[SevenNet-l3i5 (machine-learned potential)] cubic NaRbSe [#216]: cell volume (12 atoms) = 437.4 Å³, volume per atom = 36.45 Å³
[r²SCAN] orthorhombic CoFe2Zr3 [#65]: cell volume = 196.7 Å³, number of formula units Z = 2
[GGA-PBE] tetragonal CoFeHf2As2 [#122]: cell volume (Z = 4) = 398.4 Å³, volume per atom = 16.60 Å³
[GGA-PBEsol] BaScTi2O6 [P4/mmm]: cell volume (Z = 1) = 117.0 Å³
[r²SCAN] monoclinic Al7Mg5O16 [#10]: cell volume (Z = 1) = 269.4 Å³
[r2SCAN+D3(BJ)] rhombohedral GaInTe2 [#160]: cell volume (hexagonal axes) = 793.8 Å³, number of formula units Z = 6
[GGA-PBEsol] monoclinic Zn2Ca3Si4 [#12]: cell volume = 365.5 Å³, number of atoms in the cell = 18
[rVV10] monoclinic Pt2HfNbSe8 [#12]: cell volume = 562.3 Å³, number of atoms in the cell = 24
[r2SCAN+rVV10] rhombohedral Re2B3 [#166]: cell volume (hexagonal axes) = 143.8 Å³, number of atoms in the cell = 15
[PBE+D3(BJ)] AlB7N6P2 [Pm]: cell volume (Z = 1) = 187.8 Å³, volume per atom = 11.73 Å³
[GGA-PBEsol] monoclinic Nb3TaN5 [#8]: cell volume (Z = 2) = 198.5 Å³
[r2SCAN+rVV10] Ca5Cu2Ga2As4S2 [R-3m]: cell volume (hexagonal axes) = 972.4 Å³, number of atoms in the cell = 45